Computed values

Task: estimate the r2SCAN+D4 with independent particles and HSE06's gap, at long wavelengths result for (P4S4)(NH3)2 [P1] (gap: HSE06, wavelength: 589, thickness: 500).
Answer: zero-frequency IPA refractive index n(0) 2.15 and zero-frequency birefringence at the independent-particle level 0.074

Task: estimate the r2SCAN+D4 with independent particles and HSE06's gap, at long wavelengths result for LaBi₂O₄I [#123] (gap: HSE06, wavelength: 589, thickness: 500).
Answer: zero-frequency IPA refractive index n(0) 2.43 and zero-frequency birefringence at the independent-particle level 0.160

Q: What does r2SCAN with independent particles and HSE06's gap, at long wavelengths give for Li₄BaSn₄Te₇ [#164] (gap: HSE06, wavelength: 589, thickness: 30)?
A: The zero-frequency IPA refractive index n(0) is 3.66 and the zero-frequency birefringence at the independent-particle level is 0.229.

Q: What does r2SCAN+U with independent particles and HSE06's gap, at long wavelengths give for Pb2ZrVO6 [I4mm] (gap: HSE06, wavelength: 589, thickness: 500)?
A: The zero-frequency IPA refractive index n(0) is 2.29 and the zero-frequency birefringence at the independent-particle level is 0.052.

Task: estimate the r2SCAN with independent particles and HSE06's gap, at long wavelengths result for ordered Cs₀.₅RbNa₁.₅P [#156] (gap: HSE06, wavelength: 589, thickness: 500).
Answer: zero-frequency IPA refractive index n(0) 2.59 and zero-frequency birefringence at the independent-particle level 0.035

Experiment gives VO2 (P21/c) a refractive index of 2.76 (at 3400 nm).
Task: estimate the r2SCAN+U with independent particles and HSE06's gap, at long wavelengths result for VO2 [P-62c] (gap: HSE06, wavelength: 589, thickness: 500).
Answer: zero-frequency IPA refractive index n(0) 1.93 and zero-frequency birefringence at the independent-particle level 0.087

Q: What does r2SCAN with independent particles and G0W0's gap, at long wavelengths give for ThNF (thorium nitride fluoride) [#166] (gap: G0W0, wavelength: 589, thickness: 500)?
A: The zero-frequency IPA refractive index n(0) is 2.17 and the zero-frequency birefringence at the independent-particle level is 0.084.

Q: What does r2SCAN with independent particles and HSE06's gap, at long wavelengths give for Pa2O4S [R-3m] (gap: HSE06, wavelength: 589, thickness: 500)?
A: The zero-frequency IPA refractive index n(0) is 2.82 and the zero-frequency birefringence at the independent-particle level is 0.023.